## R-3m GeSb2Te4(0001) covered by R-3c Zr3O(0001)
r²SCAN+rVV10 results
d_min (film–substrate): 2.76 Å
interfacial dipole energy: 0.0718 eV

## CaLaAg (P-62m)
DFT (r2SCAN) results
local magnetic moment on Ca: 0.06 μ_B
local magnetic moment on La: 0.26 μ_B